Simulation summary

| Formula | Space group | System | Functional | Result |
|---|---|---|---|---|
| InS | - | sheet, two layers, parallel, S over S | revPBE+D3(BJ) | calculated band gap 1.60 eV |
| Hf4CuP | P4/mcc | - | r²SCAN+rVV10 | share of sunlight that a flat surface absorbs 40 %; plasmonic quality −ε1/ε2 at 1064 nm 0.34; reflectance at 1064 nm 68 %; transmittance of daylight through a film 10 nm thick 24 %; contrast of the reflectance between polarisations at 1064 nm 13 points |
| rhombohedral BGaP2 | R3m | - | DFT (r2SCAN) | lowest optical phonon at the zone centre (negative if imaginary) 127.4 cm⁻¹ |
| tetragonal La3FeN5 | I4/mcm | - | DFT (r2SCAN) | density 6.83 g/cm³; cohesive energy 5.59 eV/atom; states at Fermi level 0.016 per eV per atom |